Computed values

We ran r²SCAN on Ca3AgIn12 (P4/mmm) and found that its elastic constant (C11) is 66.5 GPa, its elastic constant (C12) is 32.9 GPa, its elastic constant (C13) is 31.3 GPa, its elastic constant (C33) is 65.5 GPa, its elastic constant (C44) is 17.2 GPa and its elastic constant (C66) is 22.3 GPa.
When a N-on-O antisite defect in SrC2O2N2 (R3c) (18b site (0.14, 0.43, 0.81), in equilibrium with the compound's decomposition products) is calculated with r²SCAN with HSE06 band edges, the formation energy with Fermi level at valence band top (charge -1) is 3.98 eV.